Simulation summary

Q: What does PET-MAD-S 1.6 (machine-learned potential) give for Ta2Nb2CN (P-3m1)?
A: The bulk modulus B is 229 GPa.

Task: estimate the DFT (r2SCAN) result for Pb3ZrTi2O9 (Cm).
Answer: Fröhlich α (holes) 2.04, hole-polaron binding energy Eb 117 meV, polaronic hole mass 0.90 mₑ and effective longitudinal optical phonon frequency 56 meV

Task: estimate the r2SCAN+U result for MgMnSiO5 (P-1) (at 300 K).
Answer: lattice thermal conductivity (kL) 3.3 W/(m·K), lattice contribution to thermal conductivity in the isotopically pure limit 3.3 W/(m·K), lattice contribution to the thermal conductivity with 100 nm grains 3.1 W/(m·K), thermal diffusivity α (lattice only) 1.2 mm²/s, isochoric heat capacity per unit volume 2.80 MJ/(m³ K) and anharmonic linewidth/frequency (heat-capacity-weighted, %) 5.8

Task: estimate the DFT (r2SCAN) result for IrO2 (iridium oxide) (P42/mnm) (T = 300 K).
Answer: Λ_median of heat-carrying phonons 210 nm, median phonon group velocity (heat-carrying modes) 3.5 km/s and median lifetime of heat-carrying phonons 51 ps

Q: What does r2SCAN+rVV10 give for C6H13NO3 (P-1)?
A: The C24 is -1.4 GPa, the C25 is 1.5 GPa, the C26 is -1.1 GPa, the C34 is -1.7 GPa, the C35 is -0.2 GPa and the C36 is -0.4 GPa.

Task: estimate the r2SCAN+U+rVV10 shifted to the HSE06 gap result for TlFe2SnCl8 (P1).
Answer: long-wavelength limit of the optical refractive index n∞ 1.92, clamped-ion dielectric permittivity ε(∞) 3.70, real refractive index (589 nm) 2.01, optical anisotropy Δn in the long-wavelength limit 0.051, birefringence at 589 nm 0.069 and photon energy hν at the 1 per micron onset of direct absorption 2.74 eV

Q: What does r2SCAN+rVV10 give for InSb(111)A (F-43m) covered by Mg3Sb2(0001) (P-3m1)?
A: The work of separation is 0.906 J/m^2 and the shortest interatomic distance across the interface is 2.84 Å.

Q: What does r2SCAN+rVV10 give for SbF4 (P21/c)?
A: The hole effective mass along the b axis is 3.3 mₑ, the hole eff. mass (15° from ab-plane normal) is 4.7 mₑ and the valence-band hole effective mass at an angle of 15° to a is 11 mₑ.

Q: What does r2SCAN+rVV10 give for Ba12CuAu5 (C2/m)?
A: The magnetization is 0.012 T and the spin polarization P at the Fermi energy is 2 %.

Q: What does AMSET without the carriers' screening of phonons (r2SCAN's bands fitted to HSE06's, with spin-orbit coupling) give for Cu3AsS3 (R3c) (temperature: 600, bands: hse06, carriers: electrons, doping: 19)?
A: The n-type carrier mobility at 600 K computed with AMSET is 42 cm²/Vs, the μe (AMSET, 600 K, second-best axis) is 44 cm²/Vs, the fraction of electron scattering due to polar phonons in the pure crystal at 600 K is 91 %, the polar optical phonon scattering rate of electrons in the pure crystal at 600 K is 62.6 per ps, the AMSET-calculated mobility at 600 K for an electron concentration of 10¹⁹ cm⁻³ is 33 cm²/Vs and the σ (AMSET, ne = 10¹⁹ cm⁻³, T = 600 K) is 53 S/cm.

Q: What does r2SCAN + spin-orbit coupling give for holes in La3Au3Bi4 (I-43d) (remark: The undoped crystal's own electrons and holes change the coefficient by 10 μV/K or more up to 10¹⁸ per cm³ at 300 K, up to 10²⁰ at 600 K and up to 10²⁰ at 900 K, and the second set's often at heavier doping and lower temperature too. Those values, of which some even have their sign reversed, hang on the gap, and on giving electrons and holes the same relaxation time. r2SCAN usually makes a gap too narrow. HSE06 gives these bands a gap of 0.49 eV)?
A: The peak τ-scaled power factor σS²/τ at room temperature is 14 ×10¹⁰ W/(m K² s), the peak τ-scaled power factor σS²/τ at 600 K is 24 ×10¹⁰ W/(m K² s) and the peak τ-scaled power factor σS²/τ at 900 K is 28 ×10¹⁰ W/(m K² s).

Q: What does a learned potential give for SiScLaON glass (27.3 at.% Si, 7.5 at.% Sc, 2.6 at.% La, 48.2 at.% O and 14.4 at.% N)?
A: The mass density is 3.048 g cm⁻³, the number density of atoms is 75.199 atoms/nm³ and the cation coordination number (average) is 4.521.

Task: estimate the DFT (r2SCAN) result for Y2AgIn3 (P3m1).
Answer: unscreened Drude plasma energy 2.21 eV, lowest unscreened intraband plasma energy over electric-field directions 1.48 eV, lowest plasmon excitation energy 12.03 eV, opaque-surface solar absorptance α_sol 46 %, luminous transmittance of a 10 nm thick film 20 % and spectral width of the hyperbolic regime 0.02 eV

Q: What does hybrid DFT (HSE06) give for a Te atom occupying a Sb lattice site neighboring a Sb vacancy in zinc blende gallium antimonide (F-43m) (remark: Te_Sb–v_Sb(0) can rearrange into a lower defect; the host may rearrange around Te_Sb–v_Sb(0); Te_Sb–v_Sb can rearrange into a lower defect; v_Sb(-1) can rearrange into a lower defect; v_Sb can rearrange into a lower defect)?
A: The binding energy of the complex (positive = bound) for Te_Sb^{+} + V_Sb^{-} -> (Te_Sb–V_Sb)^{0} is 0.69 eV.

Q: What does HSE06 + spin-orbit coupling give for n-type conduction in Be4TeO7 (F-43m)?
A: The peak τ-scaled power factor σS²/τ at room temperature is 2.4 ×10¹⁰ W/(m K² s), the peak τ-scaled power factor σS²/τ at 600 K is 6.7 ×10¹⁰ W/(m K² s) and the peak τ-scaled power factor σS²/τ at 900 K is 12 ×10¹⁰ W/(m K² s).

Task: estimate the hybrid DFT (HSE06) result for SrReO4F (C2/m).
Answer: computed direct band gap 5.45 eV, bandgap calculated with spin–orbit coupling (SOC) 5.37 eV and computed minimum direct band gap with spin-orbit coupling 5.43 eV